- TiMnSe4 (space group C2/m): rVV10 cell volume per atom 21.9 Å³/atom
- Cs2H2FCl3 (space group Fmm2), +2.4% uniaxial strain along [100], other dimensions held: HSE06+BSE lowest direct exciton binding energy 1.035 eV, photon energy of the first optically allowed exciton resonance 5.008 eV, n_BSE(589 nm) 1.676
- ordered CsK₁.₅Na₀.₅H₂Cl (space group C2, no. 5): r2SCAN+D4 static k value 5.5
- HfGe (space group P63/mmc), started as NiAs type: PET-OMAD-S (machine-learned potential) cell volume per atom 20.2 Å³/atom